Simulation summary

crystal  symmetry  case  method  remark  result
V3Mn2Ga2  R-3m  -  r²SCAN  -  stiffness matrix element C11 254 GPa; stiffness matrix element C12 53.6 GPa; stiffness matrix element C13 42.1 GPa; stiffness matrix element C33 265 GPa; stiffness matrix element C44 71.1 GPa; stiffness matrix element C14 34.3 GPa
Ag2MgGeS4  I-4  -  r²SCAN  -  centre of the most intense infrared absorption band 335 1/cm; intensity of the strongest infrared line 706 km/mol; summed IR intensity ΣI_IR 2222 km/mol; wavenumber of the highest-lying longitudinal polar phonon 411 1/cm
ScIBr2  C2/m  -  r²SCAN+rVV10  -  volume per atom 33.0 Å^3/atom
Al4NP2Sb  P-4m2  (110) biaxial strain, ε = +1.6%  MACE-MPA-0 (machine-learned potential)  -  E_strain 3.743 meV/atom; average in-plane normal stress (+ tensile, − compressive) 1.922 GPa
VNi2Rh6  C2/m  -  r²SCAN  -  nearest-neighbour bond length d(V–Rh) 2.54 Å; nearest-neighbour bond length d(Ni–Rh) 2.57 Å; shortest Rh–Rh distance 2.61 Å
SrMn6O11  Cmc21  -  r²SCAN+U  -  compression modulus 171 GPa
film of Cmcm V2B3(111) on P-3m1 SnSe2(0001)  -  -  r²SCAN+rVV10  this method failed a lab check: work of separation  ideal work of separation (W_sep) 1.99 J m⁻²
GdAg2InO4  P-3m1  -  r²SCAN  -  volume per atom 16.0 Å^3/atom